Formula	Space group	Case	Method	Work function [eV]
Al2SiO	I-42d	(001) surface, ending in half a plane of Al over SiO	r2SCAN	4.41
Ca$_3$Zn$_4$(010) surface	Immm	11.1 Å film	PBEsol	3.21